First-principles data

Rb2MgCl4 (I4/mmm, tetragonal) | r2SCAN, of the electrons alone, at long wavelengths | birefringence magnitude 0.009 | index of refraction (n) 1.585
BiInTe3 (R3m, rhombohedral) | r2SCAN, of the electrons alone, at long wavelengths | birefringence magnitude 0.377 | index of refraction (n) 4.405
rock-salt PbTe (Fm-3m) | r2SCAN, of the electrons alone, at long wavelengths | birefringence magnitude 0.000 | index of refraction (n) 4.843; vs experiment: refractive index 5.64
AlB5P6O24 (P-4, tetragonal) | r2SCAN, of the electrons alone, at long wavelengths | birefringence magnitude 0.004 | index of refraction (n) 1.470